1. Pd₃V₂S₈ (P-3m1): r²SCAN + spin-orbit coupling (remark: The undoped crystal's own electrons and holes change the coefficient by 10 μV/K or more up to 10¹⁹ per cm³ at 900 K, and the second set's often at heavier doping and lower temperature too. Those values hang on the gap, and on giving electrons and holes the same relaxation time. r2SCAN usually makes a gap too narrow. HSE06 gives these bands a gap of 1.71 eV) intrinsic thermopower at 600 K with a scattering rate proportional to the density of states -710 uV/K, intrinsic thermopower at 900 K with a scattering rate proportional to the density of states -485 uV/K
2. In₂Ga₂N₃Sb (R3m), at a pressure of 8 GPa: PET-OMat-S (machine-learned potential) (remark: without LO-TO splitting) highest phonon wavenumber at q = 0 (without LO–TO splitting) 624 cm-1
3. (010)-oriented Ni₂GeSi surface (Pmc2₁), 5.6 Å thick film: r2SCAN D(E) averaged from about 0.2 eV below to about 0.2 eV above E_F 0.611 states/eV per atom
4. Hg₄CdS₅ (P3m1), holes: r²SCAN + spin-orbit coupling (remark: The undoped crystal's own electrons and holes change the coefficient by 10 μV/K or more up to 10¹⁹ per cm³ at 300 K, up to 10²⁰ at 600 K and up to 10²⁰ at 900 K, and the second set's often at heavier doping and lower temperature too. Those values, of which some even have their sign reversed, hang on the gap, and on giving electrons and holes the same relaxation time. r2SCAN usually makes a gap too narrow) Seebeck coefficient at 600 K and a carrier concentration of 1e+18 cm⁻³ -104 uV/K, Seebeck coefficient at 600 K and a carrier concentration of 1e+19 cm⁻³ 19 uV/K, Seebeck coefficient at 600 K and a carrier concentration of 1e+20 cm⁻³ 207 uV/K, Seebeck coefficient at 600 K and a carrier concentration of 1e+21 cm⁻³ 94 uV/K
5. K₂Er₂NpSe₆ (C2/m): r²SCAN+rVV10 shifted to the HSE06 gap static index of refraction (electronic only) 2.25, ε_inf 5.07, refractive index at 589 nm 2.40, Δn(λ → ∞) 0.200, birefringence at a wavelength of 589 nm 0.280, E_onset (direct absorption, α = 1/μm) 2.73 eV
6. Rh4Cu3Sb (I4/mmm): r2SCAN ΔE_f -0.12 eV per atom
7. (010)-oriented SrMg₂NiF₈ surface (Cmmm), top layer F, then F and SrMg₂NiF₄, from the bulk band edges: HSE06 surface electron affinity (EA) 2.03 eV
8. Ti₃Cu₂Zn₃ (Immm): r2SCAN compression modulus 125 GPa
9. TlCrTeO₆ (P-31c): r2SCAN EFG tensor eigenvalue V_zz for Tl -3.39 ×10²¹ V/m², EFG asymmetry (Tl) 0.01, EFG tensor eigenvalue V_zz for Cr 0.67 ×10²¹ V/m², EFG asymmetry (Cr) 0.11, absolute value of the nuclear quadrupole coupling constant of chromium 2.44 MHz, highest-frequency Cr NQR line 1.22 MHz
10. Cd6Te5Se (P31m): PET-MAD-S 1.6 (machine-learned potential) Tr(κ_L)/3 at 300 K 3.304 W m-1 K-1, lattice thermal conductivity perpendicular to the c axis at 300 K 3.152 W m-1 K-1, κ_L,c(300 K) 3.608 W m-1 K-1, Tr(κ_L)/3 at 300 K with zero isotopic mass variance 3.329 W m-1 K-1
11. Sc2Rh2Au (P4/mbm): r2SCAN unscreened free-carrier plasma energy ħω_p 3.50 eV, smallest principal Drude plasma energy ħω_p 3.07 eV, lowest plasmon excitation energy 10.91 eV, LSPR quality factor −ε′/ε″ (λ = 633 nm) 0.13, solar absorptivity of the opaque material 41 %, light transmittance τ_v of a 10 nm layer 23 %
12. Ba₂Hf₃O₈ (C2/m): r2SCAN lattice parameter a 12.54 Å, lattice parameter b 6.536 Å, lattice parameter c 5.502 Å, crystal density 7.364 g/cm3, mean nearest-neighbour distance 2.140 Å, lattice angle β of the conventional cell 110.3 deg
13. Zr3SiO8 (I-42m): r2SCAN compression modulus 228 GPa
14. MgNi2O4 (I41/a), (110) surface, ending in half a plane of Mg over O: r2SCAN surface energy γ̄ (mean of top and bottom surfaces) 1.24 J m-2, energy of the lowest unoccupied surface state below the CBM 0.12 eV, average of the principal surface stresses (mean of both faces, tension positive) 2.3 N/m
15. (110)-oriented Hg₂CdSeS₂ surface (Cmc2₁), top layer Hg₂S₂, then HgCdSeS, from the bulk band edges: r²SCAN+rVV10 E_vac − E_VBM 5.24 eV
16. EuHCl (P4/nmm): r2SCAN Eu RMS displacement per axis at 0 K 0.037 Å, H RMS displacement per axis at 0 K 0.139 Å, Cl RMS displacement per axis at 0 K 0.057 Å